DFT results

r²SCAN predicts that RbNaAl2Si2 in No. 51 has a unit cell volume of 302.2 Å³ and a number of formula units Z of 2.
r2SCAN+rVV10 predicts that Sc2BiO in No. 129 has a unit cell volume of 148.3 Å³ and a number of atoms in the cell of 8.
TM gives Cs3WO3F3 in R3 a unit cell volume (hexagonal axes) of 635.3 Å³ and a number of atoms in the cell of 30.
PBE+D3(BJ) gives GeSSe in No. 156 a unit cell volume (3 atoms) of 62.34 Å³.